{"compound": "Ga3IrRu", "space_group": "#107", "method": "DFT-r2SCAN", "calculated band gap [eV]": 0.00}
{"compound": "B19 PdTi", "space_group": "#51", "system": "+2.4% (100) biaxial strain, out-of-plane dimension fixed", "method": "DFT (LDA)", "density of states within about 0.2 eV of the Fermi level [states/eV per atom]": 1.194, "mean Fermi velocity [10⁵ m/s]": 2.847, "energy relative to the unstrained cell [meV/atom]": 19.64, "mean in-plane stress, positive in tension [GPa]": 8.484}